First-principles data

Compound & Space group & Case & Theory & Result \\
\hline
RbLiBr$_{2}$(100) surface & Immm, No. 71 & 10.7 Å thick & vdW-DF3-opt2 & computed band gap 3.67 eV \\
Na$_{3}$SbO$_{4}$ & P$\bar{4}$3n, No. 218 & - & vdW-DF3-opt2 & m$_{e}$* 0.40 m0 \\